Computed values

r2SCAN+U+rVV10 gives CoI4Li2 (space group I-42m, No. 121) an E(VB) − E(VB−1) in the spin channel of the valence-band maximum of 0.04 eV.

r2SCAN gives Ni2Sc2Zn (space group Immm, No. 71) an electronic density of states at the Fermi level N(EF) of 0.59 per eV per atom.

r2SCAN+rVV10 with HSE06 band edges gives Li on the Mg site in InLiMg2Se4 (space group Pmn2_1, No. 31) a FWHM at 300 K of the luminescence from electron capture by a centre of charge 0 of 0.42 eV.

r2SCAN+rVV10 predicts that C8H12NO5PS2 (space group P2_1/m, No. 11) has an E_hull of 250 meV per atom, an atomisation energy per atom of 4.53 eV atom⁻¹ and a calculated density of 1.65 g/cc.

r2SCAN shifted to the HSE06 gap + SOC predicts that AsBiCa2Zn (space group P2_1/m, No. 11) has a refractive index nb at 589 nm of 3.74, a RI (λ = 589 nm, ⊥ ab plane) of 3.63 and an index of refraction along a at a wavelength of 589 nm of 4.43.

r2SCAN gives Mn3Se6Si2 (space group P-31c, No. 163) an elastic constant C11 of 105 GPa, an elastic constant C12 of 32.9 GPa, an elastic constant C13 of 22.1 GPa, an elastic constant C33 of 67.2 GPa, an elastic constant C44 of 21.1 GPa and an elastic constant C15 of 2.8 GPa.

r2SCAN shifted to the HSE06 gap predicts that CaGeO6Pt (space group P-31c, No. 163) has a calculated onset energy in excess of the band gap Eg of 0.20 eV, a direct absorption edge (α = 10 μm⁻¹) of 0.79 eV, a coefficient of direct absorption for 589 nm light of 13 per μm and a limiting efficiency of a 0.5-micrometre-thick solar cell based on the direct absorption spectrum of 15.7 %.

r2SCAN+rVV10 gives CsLa2Ag3S5 (space group Cmcm) an average volume per atom of 25 Å³/atom.

r2SCAN predicts that Zr2FeSi2 (space group C2/m) has an elastic constant C46 of 2.4 GPa.

r2SCAN gives CuFe2IO6 (space group R3, No. 146) (remark: doubtful) an average electron effective mass of 3.76 m0.

PET-OMAD-S (machine-learned potential) predicts that CaYIrRh3 (space group R3m) has a transverse sound velocity vt of the polycrystalline aggregate of 2.583 km/s and a Debye temperature ΘD from the average sound velocity of 333.3 K.

r2SCAN predicts that AlCu2Nb (space group P4mm, No. 99) has an electron-phonon resistivity at 300 K of 11 μΩ-cm.